formula, space group, theory, unit-cell volume [Å³], number of formula units Z, volume per atom [Å³]
AgTlSe₂, "P3̄1m, No. 162", r2SCAN+D3, 662.9, 6, 27.62